First-principles data

When Bi3AlSc2 [P-6m2] is calculated with optB88-vdW, the conventional cell volume is 169.9 Å³ and the number of formula units Z is 1.

When beta-Sr2SiO4 [P21/c] is calculated with HSE06, the cell volume V (28 atoms) is 394.5 Å³.

We ran MACE-MPA-0 (machine-learned potential) on HfSeH2 [R3m] and found that its unit-cell volume (hexagonal axes, Z = 3) is 142.5 Å³.

We ran PET-OMAD-S (machine-learned potential) on HgPb3STe3 [R3m] and found that its unit-cell volume (hexagonal axes, Z = 3) is 715.2 Å³ and its volume per atom is 29.80 Å³.

When CsSrCO3F [P-6m2] is calculated with SCAN+rVV10, the unit-cell volume (Z = 1) is 121.1 Å³.

We ran r²SCAN+U on CrFeO4 [Cmmm] and found that its unit-cell volume is 117.5 Å³ and its number of formula units Z is 2.

When Mg3Zr2Hf [I4/mmm] is calculated with PBEsol, the unit cell volume (Z = 4) is 502.5 Å³.

We ran r²SCAN+rVV10 on Al4BaSe7 [Pc] and found that its cell volume (24 atoms) is 628.1 Å³.

When AgRb4CsO2Te [P4/mmm] is calculated with r2SCAN, the volume of the unit cell (Z = 1) is 317.5 Å³ and the volume per atom is 35.27 Å³.

When hcp Li [P63/mmc] is calculated with MEAM (force field), the conventional cell volume (2 atoms) is 42.52 Å³ and the volume per atom is 21.26 Å³.

When AlCr2N [P63/mmc] is calculated with r²SCAN+rVV10, the unit-cell volume is 91.86 Å³, the number of formula units Z is 2 and the volume per atom is 11.48 Å³.

When GaIn5Sb6 [C2/m] is calculated with PET-OMat-S (machine-learned potential), the unit cell volume is 677.9 Å³ and the number of formula units Z is 2.

We ran r²SCAN+rVV10 on USe2Br2 [C2/m] and found that its unit cell volume (Z = 4) is 616.2 Å³.

When EuF3 [Pnma] is calculated with HSE06, the unit cell volume is 205.4 Å³ and the number of formula units Z is 4.

When ScS [Immm] is calculated with PET-OMat-S (machine-learned potential), the conventional cell volume (4 atoms) is 71.18 Å³.

We ran PBE+D3(BJ) on rock-salt NaBr [Fm-3m] and found that its unit cell volume is 206.9 Å³ and its number of atoms in the cell is 8.

We ran r2SCAN on Pt5Au6 [Immm] and found that its cell volume V (22 atoms) is 380.3 Å³.

When Fe4Zr3Sb2 [P-62m] is calculated with MACE-MPA-0 (machine-learned potential), the cell volume V is 160.2 Å³ and the number of formula units Z is 1.

We ran MACE-MPA-0 (machine-learned potential) on CdHgS2 [R3m] and found that its cell volume V (hexagonal axes) is 320.7 Å³ and its number of formula units Z is 3.

We ran HISS on ordered Hg0.4Zn0.6S0.4Te0.6 [Imm2] and found that its volume of the conventional unit cell is 538.9 Å³, its number of atoms in the cell is 20 and its volume per atom is 26.94 Å³.

We ran HSE06 on hexagonal Ni3N and found that its unit cell volume (8 atoms) is 76.54 Å³.

We ran LDA on Ta2Nb2AsBi3 [C2] and found that its cell volume is 331.6 Å³ and its number of formula units Z is 2.

We ran WC on Hg2MgSSe2 [P3m1] and found that its volume of the conventional unit cell is 126.5 Å³ and its number of formula units Z is 1.

We ran r2SCAN on Sn2SrAs2 [P-3m1] and found that its unit cell volume (5 atoms) is 149.7 Å³ and its volume per atom is 29.94 Å³.

When ReMoRbO7 [Cmc21] is calculated with r²SCAN+U+rVV10, the volume of the conventional unit cell (Z = 4) is 594.0 Å³.

When 1T-HfS2 [P-3m1] is calculated with PBE+D3(BJ), the unit cell volume (3 atoms) is 64.54 Å³.

When Sn7In [I-42m] is calculated with PET-OMAD-S (machine-learned potential), the cell volume is 426.7 Å³ and the number of formula units Z is 2.

We ran HSE06 on Rb2AuBi [Cmcm] and found that its unit cell volume (16 atoms) is 646.2 Å³ and its volume per atom is 40.39 Å³.

We ran PET-OMat-S (machine-learned potential) on B20 MnSi and found that its unit-cell volume (8 atoms) is 92.44 Å³.

We ran LDA on La3YO6 [Pm] and found that its conventional cell volume (10 atoms) is 149.1 Å³.

We ran B3LYP on K2EuGeSe5 [P21/c] and found that its volume of the conventional unit cell is 1155 Å³ and its number of formula units Z is 4.

When InPd2Ti2 [P4/mbm] is calculated with PBEsol, the unit cell volume is 165.8 Å³ and the number of formula units Z is 2.